Hg₃ZrS₂Cl₆ (space group P2₁/c, no. 14), v_Zr⁰, 48-atom supercell / GGA-PBEsol (remark: doubtful: the cell, or its vacuum, may be too small for this result) / mean radial displacement of the defect's first coordination shell (positive outward): 0.235 Å / maximum host-atom displacement: 0.862 Å